First-principles data

At the PBE+D3 level, Se in P3121 shows a cell volume (3 atoms) of 77.52 Å³. At the SevenNet-0 (machine-learned potential) level, CsCl-type NbRu shows a cell volume (Z = 1) of 32.37 Å³. At the DFT-r2SCAN level, N5NbNiTi2 in P-1 shows a cell volume of 193.1 Å³ and a number of formula units Z of 2. According to rev-vdW-DF2, Ge2S6Te in C2/m has a cell volume (18 atoms) of 389.9 Å³. According to DFT-PBEsol, BaSn5 in P6/mmm has a cell volume (6 atoms) of 173.7 Å³. At the DFT-r2SCAN level, ScRe3N6 in P63/mcm shows a cell volume of 225.8 Å³ and a number of formula units Z of 2. According to DFT-r2SCAN, CaGaLaSn in Amm2 has a cell volume (8 atoms) of 235.5 Å³. At the DFT-PBE level, CNTi3V in Imm2 shows a cell volume of 150.6 Å³ and a number of atoms in the cell of 12. According to DFT-PBEsol, B6CaV2 in Immm has a cell volume of 171.3 Å³, a number of formula units Z of 2 and a volume per atom of 9.516 Å³. According to PET-OMat-S (machine-learned potential), Co4N in Pm-3m has a cell volume (5 atoms) of 51.44 Å³. According to LAK, hexagonal O3Y2 in P-3m1 has a cell volume of 69.66 Å³ and a number of atoms in the cell of 5. At the r²SCAN+rVV10 level, C4Cs in R-3m shows a cell volume (hexagonal axes) of 679.2 Å³, a number of formula units Z of 6 and a volume per atom of 22.64 Å³. According to PET-OMat-S (machine-learned potential), HfN2Zn in I41/amd has a cell volume of 185.6 Å³, a number of formula units Z of 4 and a volume per atom of 11.60 Å³. At the DFT-PBEsol level, KO6Te2 in Fd-3m shows a cell volume (72 atoms) of 1125 Å³. At the SevenNet-0 (machine-learned potential) level, Ni8Te in I4/mmm shows a cell volume of 210.2 Å³ and a number of formula units Z of 2. According to DFT-PBE, ordered Zr0.75Ti0.25O2 in Amm2 has a cell volume of 270.1 Å³ and a number of atoms in the cell of 24. At the PBE+D3(BJ) level, MgCdCl2Br2 in Cm shows a cell volume (12 atoms) of 309.5 Å³ and a volume per atom of 25.79 Å³. At the r²SCAN+U+rVV10 level, CrMoO6Sr2 in I4/m shows a cell volume (20 atoms) of 239.2 Å³ and a volume per atom of 11.96 Å³. At the DFT-r2SCAN level, Cu2ZnSnS4 in Pmn21 shows a cell volume (16 atoms) of 317.2 Å³. According to DFT-r2SCAN, AgCNO in P21/m has a cell volume of 119.0 Å³ and a number of atoms in the cell of 8. At the DFT-HSE06 level, Bi2SbS in R-3m shows a cell volume (hexagonal axes) of 336.9 Å³ and a number of atoms in the cell of 12. According to MACE-MPA-0 (machine-learned potential), Ga2Ni2Sr in Fddd has a cell volume of 773.2 Å³ and a number of atoms in the cell of 40. At the DFT-PBEsol level, ordered HgS0.25Se0.75 in P3m1 shows a cell volume of 223.7 Å³ and a number of atoms in the cell of 8. According to r²SCAN+rVV10, Fr5CuPoO2 in P4/mmm has a cell volume (9 atoms) of 355.6 Å³.